Calculated properties

We ran r2SCAN+rVV10 on Cu2MnSnTe4 (I-42m) and found that its mean Bader basin volume (Cu) is 17.0 Å³, its mean Bader basin volume (Mn) is 17.3 Å³, its mean Bader basin volume (Sn) is 26.3 Å³ and its mean Bader basin volume (Te) is 38.4 Å³. When KV3O8 (P21/m) is calculated with r2SCAN, the field gradient Vzz (K) is -2.35 ×10²¹ V/m², the field gradient's asymmetry (K) is 0.38, the quadrupole coupling size (K) is 3.43 MHz and the highest NQR line (K) is 1.76 MHz. When Ba3Al2Si2 (Immm) is calculated with r2SCAN, the electron phonon coupling lambda is 0.33, the three lowest branches share of lambda is 15 %, the superconducting temperature is 0.00 K, the superconducting temperature anisotropic is 0.00 K, the Sommerfeld coefficient with phonon enhancement is 8.7 mJ/(K² mol of formula units) and the states of both spins at Fermi level is 0.40 per eV per atom. When C21H16NOP (P-1) is calculated with r2SCAN+rVV10, the computed least direct gap is 2.68 eV.